DFT results

[r2SCAN+U] NiVF4 (P21/c): mass density = 4.36 g/cc, decomposition energy (negative if stable) = 53 meV per atom
[r2SCAN+rVV10] InGa3Sb17 (P3m1): mass density = 6.35 g/cc, decomposition energy (negative if stable) = 60 meV per atom, E_coh = 2.84 eV/atom, density of states at the Fermi energy = 0.34 per eV per atom
[a learned potential] amorphous Si94La6 oxide: ρ = 2.437 g/cc, atomic number density = 65.866 atoms/nm³, average coordination number of the cations = 4.109
[r2SCAN+rVV10] amorphous 58.2HfO2–26.2La2O3–15.6Sc2O3 (mol%) (remark: a learned potential made the glass): ρ = 7.061 g/cc, Young's modulus E = 111.680 GPa, average coordination number of the cations = 6.417, bond length averaged over all bonds = 2.260 Å, formation energy relative to the pure elements = -3.767 eV/atom
[DFT-r2SCAN] WIrB4 (P-6m2): mass density = 12.38 g/cc, decomposition energy (negative if stable) = 59 meV per atom, E_coh = 6.88 eV/atom, density of states at the Fermi energy = 0.31 per eV per atom
[DFT-r2SCAN] FeCu (P4/mmm): mass density = 8.40 g/cc, decomposition energy (negative if stable) = 130 meV per atom, E_coh = 4.15 eV/atom, density of states at the Fermi energy = 0.53 per eV per atom
[r2SCAN+rVV10] amorphous 29ZrO2–28TiO2–23SrO–20SiO2 (mol%) (remark: a learned potential made the glass): ρ = 4.20 g/cc
[DFT-r2SCAN] Hf2NbCo3 (R-3m): mass density = 11.56 g/cc, E_coh = 5.74 eV/atom, density of states at the Fermi energy = 0.89 per eV per atom